First-principles data

EAM (force field) run on beta-PdCu finished: cell volume (Z = 1) = 27.31 Å³